Computed values

DFT-r2SCAN predicts that rock-salt NbC (Fm-3m) has a heat capacity per unit mass at 300 K of 0.366 J/g·K and an electronic specific heat Cel of 0.6 J/(mol K). r²SCAN, harmonic, at constant volume gives TaP (I4_1md, No. 109) a CV(298 K) from r2SCAN harmonic phonons of 43.2 J/(mol K). DFT-r2SCAN predicts that amorphous W–Ni–B–P (40 at.% W, 30 at.% Ni, 10 at.% B and 20 at.% P) (remark: a learned potential made the glass) has a vibrational entropy at 300 K of 3.51 k_B per atom and a zero-point energy of 42.8 meV per atom. In the lab, SnTe (Fm-3m) shows a linear thermal expansion coefficient of 21 10⁻⁶/K (cubic, 270 K), a heat capacity of 12.422 cal/(mol K) (298 K) and a standard entropy of 101 J/(mol K) (298 K). PET-OMAD-S (machine-learned potential) predicts that rock-salt SnTe (Fm-3m) has a mean linear expansion coefficient α at 300 K of 16.89 ×10⁻⁶ K⁻¹, a mode-averaged Grüneisen parameter at T = 300 K of 1.669, a molar heat capacity at constant pressure and 300 K of 50.46 J/(mol K) and a standard entropy at 298.15 K of 100.36 J/(mol K). DFT-r2SCAN gives CaRhIn (Pnma, No. 62) a heat capacity Cp at 300 K of 74.7 J/(mol K), a heat capacity per unit mass at 300 K of 0.289 J/g·K and an electronic specific heat Cel of 0.9 J/(mol K). r²SCAN+rVV10 gives amorphous Ta43Al23Zr18Hf16 oxide (remark: a learned potential made the glass) a vibrational entropy at 300 K of 2.24 k_B per atom and a zero-point energy of 74.7 meV per atom. DFT-r2SCAN gives NbIr7 (Fm-3m) a convex hull distance ΔE_hull of 43 meV per atom, a cohesive energy of 7.34 eV/atom, an electronic density of states at the Fermi level N(EF) of 0.77 per eV per atom, an unrenormalized Sommerfeld coefficient γ0 of 14.40 mJ/(mol K²), a calculated density of 20.56 g/cm^3 and a heat of formation with spin-orbit effects included of -0.297 eV/atom. DFT-r2SCAN gives CaPtZn2Ga (Imm2) a convex hull distance ΔE_hull of 90 meV per atom, a cohesive energy of 3.26 eV/atom, an electronic density of states at the Fermi level N(EF) of 0.45 per eV per atom, an unrenormalized Sommerfeld coefficient γ0 of 5.30 mJ/(mol K²), a calculated density of 7.86 g/cm^3 and a heat of formation with spin-orbit effects included of -0.544 eV/atom. DFT-r2SCAN gives Mg5Pt3 (I4/mcm, No. 140) a convex hull distance ΔE_hull of 47 meV per atom, a cohesive energy of 3.94 eV/atom, an electronic density of states at the Fermi level N(EF) of 0.33 per eV per atom, an unrenormalized Sommerfeld coefficient γ0 of 6.16 mJ/(mol K²), a calculated density of 8.44 g/cm^3 and a heat of formation with spin-orbit effects included of -0.709 eV/atom. PBEsol+DMFT predicts that TiRu2NiAl2 (P4mm, No. 99) has an electronic specific-heat coefficient γ of 5.070 mJ/(mol K²). DFT-r2SCAN gives Na2Cd(SeO4)2·2H2O (P2_1/c, No. 14) a vibrational contribution to the entropy at 50 K of 42 J/(mol K), a vibrational contribution to the entropy at 100 K of 122 J/(mol K), a vibrational contribution to the entropy at 200 K of 264 J/(mol K), a vibrational contribution to the entropy at 298 K of 378 J/(mol K), a vibrational contribution to the entropy at 600 K of 623 J/(mol K) and a vibrational contribution to the entropy at 1000 K of 832 J/(mol K). DFT-r2SCAN gives SrPdZnGe2 (I-4m2, No. 119) a convex hull distance ΔE_hull of 0.0 meV per atom, a cohesive energy of 3.62 eV/atom, an electronic density of states at the Fermi level N(EF) of 0.31 per eV per atom, an unrenormalized Sommerfeld coefficient γ0 of 3.65 mJ/(mol K²) and a calculated density of 6.80 g/cm^3. DFT-r2SCAN gives MnIrS3 (R-3, No. 148) a convex hull distance ΔE_hull of 106 meV per atom, a cohesive energy of 4.50 eV/atom, an electronic density of states at the Fermi level N(EF) of 0.30 per eV per atom, an unrenormalized Sommerfeld coefficient γ0 of 3.55 mJ/(mol K²), a calculated density of 6.55 g/cm^3 and a heat of formation with spin-orbit effects included of -0.657 eV/atom. DFT-r2SCAN gives Sr2Cu4AlGe3 (P-4m2, No. 115) a convex hull distance ΔE_hull of 88 meV per atom, a cohesive energy of 3.80 eV/atom, an electronic density of states at the Fermi level N(EF) of 0.41 per eV per atom, an unrenormalized Sommerfeld coefficient γ0 of 9.6 mJ/(mol K²) and a calculated density of 6.10 g/cm^3. PBEsol+DMFT gives CuPSe (Pmn2_1, No. 31) an electronic specific-heat coefficient γ of 2.466 mJ/(mol K²). DFT-r2SCAN predicts that Hf2TiPd9 (P4/mmm, No. 123) has a convex hull distance ΔE_hull of 12 meV per atom, a cohesive energy of 5.32 eV/atom, an electronic density of states at the Fermi level N(EF) of 0.16 per eV per atom, an unrenormalized Sommerfeld coefficient γ0 of 4.7 mJ/(mol K²), a calculated density of 12.21 g/cm^3 and a heat of formation with spin-orbit effects included of -0.794 eV/atom.